Calculations on CaHAsO4·2H2O (Cc) with r²SCAN+rVV10 yield a m* of holes at 13° from the normal to (001) of 5.2 m_0 and a mh at 13° to [100] of 14 m_0.
With r²SCAN+rVV10, we obtain for monoclinic C9H10ClNO3 (Cc) (remark: elastically unstable) a stiffness matrix element C46 of -2.8 GPa.